Computed values

Sn₅GaMn₆Zr (P6̄m2); hybrid DFT (HSE06); unit cell volume (13 atoms) 253.7 Å³; volume per atom 19.52 Å³
AgZn₂Sr (P4/mmm); DFT-PBEsol; unit cell volume 82.94 Å³; number of atoms in the cell 4; volume per atom 20.73 Å³
SrIr3Al2 (P6/mmm); DFT (r2SCAN); unit cell volume 105.7 Å³; number of formula units Z 1
inverse spinel NiFe2O4 (Imma); r2SCAN+U; unit cell volume 291.8 Å³; number of atoms in the cell 28